Simulation summary

trigonal Bi$_{2}$Y$_{2}$As$_{2}$Se$_{3}$ (space group P$\bar{3}$m1); r2SCAN+D4; mass per unit volume: 6.61 g/cc; formation energy ΔE$_{cp}$ relative to the most competing phases: 232 meV atom⁻¹
CdInCrS4 (space group Imma); r2SCAN; mass per unit volume: 4.54 g/cc; formation energy ΔE$_{cp}$ relative to the most competing phases: 24 meV atom⁻¹; E$_{coh}$ per atom: 3.57 eV per atom
Y4N3 (space group R-3m); r2SCAN+rVV10; mass per unit volume: 5.48 g/cc; formation energy ΔE$_{cp}$ relative to the most competing phases: 20 meV atom⁻¹; E$_{coh}$ per atom: 6.26 eV per atom; density of states at the Fermi level: 0.22 per eV per atom
melt-quenched amorphous La$_{2}$O$_{3}$–Sc$_{2}$O$_{3}$–TiO$_{2}$–ZrO$_{2}$ (26.6 mol% La$_{2}$O$_{3}$, 17.3 mol% Sc$_{2}$O$_{3}$, 33.1 mol% TiO$_{2}$, 23 mol% ZrO$_{2}$); r2SCAN+rVV10 (remark: a learned potential made the glass); dens.: 5.19 g/cc
TlCoF5 (space group C2/c); r2SCAN+U; mass per unit volume: 5.90 g/cc; formation energy ΔE$_{cp}$ relative to the most competing phases: 35 meV atom⁻¹
tetragonal AlZn$_{3}$Pt$_{4}$ (space group I4/mmm); r2SCAN; mass per unit volume: 14.68 g/cc; formation energy ΔE$_{cp}$ relative to the most competing phases: 11 meV atom⁻¹; E$_{coh}$ per atom: 4.57 eV per atom; density of states at the Fermi level: 0.18 per eV per atom
ErMnSi (space group Pnma); r2SCAN; mass per unit volume: 7.49 g/cc
Mn2RhS6 (space group C2/m); r2SCAN+rVV10; mass per unit volume: 4.12 g/cc
triclinic V$_{4}$MgCu$_{3}$O$_{14}$ (space group P1); r2SCAN+U; mass per unit volume: 3.63 g/cc; formation energy ΔE$_{cp}$ relative to the most competing phases: 3 meV atom⁻¹
HgCrO4 (space group P21/c); r2SCAN; mass per unit volume: 6.06 g/cc; formation energy ΔE$_{cp}$ relative to the most competing phases: -24 meV atom⁻¹; E$_{coh}$ per atom: 3.85 eV per atom [expt.: density = 6.14 g/cm³]
orthorhombic BiCdNa$_{3}$O (space group Cmcm); r2SCAN+rVV10; mass per unit volume: 5.18 g/cc; formation energy ΔE$_{cp}$ relative to the most competing phases: 48 meV atom⁻¹; density of states at the Fermi level: 0.01 per eV per atom
melt-quenched amorphous As$_{50}$Te$_{50}$; r2SCAN+rVV10 (remark: a learned potential made the glass); mass density ρ$_{m}$: 5.349 g/cc; Young's modulus E: 19.978 GPa; mean coordination number ⟨r⟩: 2.553; average bond length d$_{avg}$: 2.633 Å; ΔE$_{form}$: 0.122 eV per atom